Crystal	Symmetry	Theory	Remark	Total magnetic moment [μB/formula unit]
Mo2WFe3Ge2	Pmm2	rSCAN	another spin order may be lower	7.41
CuHgSI	Pmc21	r2SCAN+D4	-	0.00
U2NiKS4	#63	r²SCAN	-	5.00
CrAl3O6	#148	r2SCAN+U	-	0.00